Simulation summary

Within mBEEF, AgPdIn2Bi2 (space group F222) is found to have a volume of the unit cell (Z = 4) of 555.9 Å³. Within r2SCAN, ordered Hf0.5Zr0.5Ni2B2 (space group Cmmm) is found to have a unit cell volume (20 atoms) of 203.8 Å³. Y4Hf3Zr3O18 (space group Cm) was studied in r2SCAN, where its volume of the unit cell equals 787.3 Å³ and its number of formula units Z equals 2. Pb3Zn3WO6(PO4)2 (space group P321) was studied in HSE06, where its unit cell volume (Z = 1) equals 321.1 Å³. AuGaSTe (space group R3m) was studied in PBE, where its cell volume V (hexagonal axes, Z = 3) equals 321.9 Å³. Pb4HgSe5 (space group I4/mmm) was studied in GFN1-xTB (tight binding), where its volume of the conventional unit cell equals 509.5 Å³, its number of atoms in the cell equals 20 and its volume per atom equals 25.47 Å³. CdSnSeTe (space group P-6m2) was studied in rev-vdW-DF2, where its unit cell volume (8 atoms) equals 289.6 Å³. Within HSE06, SrMg2Al2N4 (space group Cm) is found to have a cell volume (18 atoms) of 220.8 Å³. Ba2Sc2Ag2SeS5 (space group Cm) was studied in PBEsol, where its cell volume V equals 541.8 Å³ and its number of formula units Z equals 2. Within r2SCAN, V4Rh4Zn3In (space group I4mm) is found to have a unit-cell volume (Z = 2) of 338.6 Å³. L12 ScPd3 was studied in SCAN, where its volume of the unit cell equals 62.38 Å³ and its number of formula units Z equals 1. Within PBEsol, Ba3LaSr4Zn2 (space group Amm2) is found to have a unit cell volume of 851.9 Å³ and a number of formula units Z of 2. Ba2Al2Se5 (space group C2/c) was studied in r2SCAN, where its cell volume (36 atoms) equals 1106 Å³ and its volume per atom equals 30.73 Å³. TiPtAl5 (space group P4/mmm) was studied in optB86b-vdW, where its cell volume (7 atoms) equals 115.2 Å³. diamond-cubic Ge was studied in PBEsol, where its volume of the conventional unit cell equals 184.1 Å³ and its number of atoms in the cell equals 8. Fe2Co (space group I4/mcm) was studied in PBE, where its conventional cell volume (Z = 4) equals 146.5 Å³ and its volume per atom equals 12.21 Å³. HfTiVN3 (space group P3m1) was studied in PBE (remark: doubtful), where its volume of the unit cell (Z = 1) equals 60.31 Å³. Within PBEsol, Ti2CSb (space group P63/mmc) is found to have a cell volume of 116.3 Å³ and a number of formula units Z of 2. HfNiSn half-Heusler was studied in HSE06+D3, where its cell volume V equals 215.2 Å³ and its number of formula units Z equals 4. C18H20N6O10 (space group C2) was studied in r2SCAN+rVV10, where its unit cell volume equals 983.9 Å³, its number of atoms in the cell equals 108 and its volume per atom equals 9.110 Å³. Sn3SiGe4 (space group R3) was studied in SevenNet-0 (machine-learned potential), where its volume of the conventional unit cell (hexagonal axes) equals 611.8 Å³ and its number of formula units Z equals 3. Al5N4As (space group I-4m2) was studied in r2SCAN, where its volume of the unit cell equals 245.4 Å³ and its number of atoms in the cell equals 20. ordered Cs0.5Rb1.5CdGe (space group Pm) was studied in r2SCAN, where its volume of the unit cell equals 308.1 Å³ and its number of atoms in the cell equals 8. La2AgGaSb4 (space group P-4m2) was studied in LDA, where its conventional cell volume equals 205.0 Å³ and its number of atoms in the cell equals 8.